First-principles data

## RbFeCl4 (Pnma)
r2SCAN+U+rVV10 results
dNN(Fe–Cl): 2.20 Å
dNN(Rb–Cl): 3.28 Å

## amorphous Ta2O5, C on Ta's site
HSE06 hybrid DFT results
remark: this method failed its lab check; a learned potential made the glass; the carrier often lies away from the defect
standard deviation of the (0/-1) charge transition level above the VBM across sites: 0.36 eV
standard deviation of the (-1/-2) charge transition level above the VBM across sites: 0.07 eV
standard deviation of the (-2/-3) charge transition level above the VBM across sites: 0.79 eV

## Mg2CrTaN4 (P2/m, no. 10)
SevenNet-0 (machine-learned potential) results
volume: 10.4 Å³/atom

## CsSH (cesium hydrosulfide) (I4/m, no. 87), conduction electrons
r2SCAN + spin-orbit coupling results
peak τ-scaled power factor σS²/τ at 300 K: 4.8 ×10¹⁰ W/(m K² s)
peak τ-scaled power factor σS²/τ at 600 K: 18 ×10¹⁰ W/(m K² s)
peak τ-scaled power factor σS²/τ at 900 K: 36 ×10¹⁰ W/(m K² s)

## hillite (Ca2Zn(PO4)2·2H2O)
r2SCAN meta-GGA results
energy above hull (E_hull): 0.0 meV per atom
cohesive energy: 4.91 eV per atom
ρ: 3.33 g/cm3

## ordered Ba0.8Sr0.2Cl2 (I4/m, no. 87)
HSE06 hybrid DFT results
calculated Eg: 6.79 eV

## AgP2O6 (Cmcm, no. 63)
r2SCAN meta-GGA results
magnetic moment per atom: 0.00 μB/atom

## Na14Mn2O9 (P-3, no. 147)
r2SCAN+U shifted to the HSE06 gap results
ordinary-ray index of refraction at a wavelength of 589 nm: 1.84
index of refraction for c-polarized light (589 nm): 1.85